DFT results

* tetragonal zirconium oxide (P4_2/nmc, No. 137): DFT-PBE unit cell volume (6 atoms) 69.59 Å³
* alpha-CsCl (Pm-3m): PBE+D3 unit cell volume 70.52 Å³, number of formula units Z 1
* trigonal Hf1 S6 Ti1 Zr1 (P3m1, No. 156): DFT-PBEsol unit cell volume 157.4 Å³, number of atoms in the cell 9, volume per atom 17.49 Å³
* hexagonal Ag3 Ni1 (P6_3/mmc, No. 194): DFT-PBEsol unit cell volume (Z = 2) 120.4 Å³
* Lu(OH)Se·H2O (Pmm2): r2SCAN+rVV10 unit cell volume 78.33 Å³, number of formula units Z 1
* trigonal Bi1 Mg1 O6 Ru1 (P-31c, No. 163): DFT-r2SCAN unit cell volume (18 atoms) 214.0 Å³
* trigonal In3 P2 Sb1 (P3m1, No. 156): PBE+D4 unit cell volume (Z = 1) 172.6 Å³, volume per atom 28.76 Å³
* cubic K1 O6 Rb1 U2 (Fm-3m, No. 225): MACE-MPA-0 (machine-learned potential) unit cell volume 657.7 Å³, number of formula units Z 4
* tetragonal O4 Sb1 V1 (I-4m2, No. 119): DFT-PBEsol (remark: not the ground state) unit cell volume 149.1 Å³, number of formula units Z 2
* rhombohedral Pb1 S2 Zn1 (R3m, No. 160): rev-vdW-DF2 unit cell volume (hexagonal axes) 314.9 Å³, number of formula units Z 3
* tetragonal Ag1 Bi1 O1 Se1 (P4/nmm, No. 129): SevenNet-l3i5 (machine-learned potential) unit cell volume 156.2 Å³, number of formula units Z 2
* hexagonal Al2 B6 Mg1 (P6/mmm, No. 191): DFT-r2SCAN unit cell volume (9 atoms) 78.19 Å³
* hexagonal B1 Li6 Si2 (P-62m, No. 189): DFT-PBE unit cell volume (9 atoms) 119.0 Å³
* YSi (Cmcm): DFT-HSE06 unit cell volume (Z = 8) 346.2 Å³
* type-II clathrate Na3Si17: vdW-DF3-opt2 unit cell volume 3206 Å³, number of atoms in the cell 160
* Ti3VPd8 (C2/m): DFT-r2SCAN unit cell volume (24 atoms) 359.0 Å³
* Co6SiGe2 (P-62m): MACE-MPA-0 (machine-learned potential) unit cell volume 101.9 Å³, number of formula units Z 1, volume per atom 11.33 Å³
* triclinic C7H7BrN2S (P-1, No. 2): r2SCAN+rVV10 unit cell volume 414.4 Å³, number of atoms in the cell 36, volume per atom 11.51 Å³
* monoclinic Cd2 Hg3 S1 Te4 (Cm, No. 8): DFT-r2SCAN unit cell volume 667.4 Å³, number of formula units Z 2, volume per atom 33.37 Å³
* orthorhombic C1 Ta1 V1 (Pnma, No. 62): DFT-r2SCAN unit cell volume (12 atoms) 148.1 Å³, volume per atom 12.34 Å³
* trigonal Bi1 Sn1 (P-3m1, No. 164): r2SCAN+rVV10 unit cell volume (4 atoms) 144.4 Å³
* monoclinic Ag2 Ge1 Hg1 S3 Te1 (Cm, No. 8): r2SCAN+rVV10 unit cell volume (16 atoms) 390.6 Å³, volume per atom 24.41 Å³
* monoclinic Ag1 S4 Sn2 Y1 (P2/m, No. 10): SevenNet-l3i5 (machine-learned potential) unit cell volume (8 atoms) 187.2 Å³
* zinc blende SnGe: DFT-PBEsol unit cell volume 228.0 Å³, number of formula units Z 4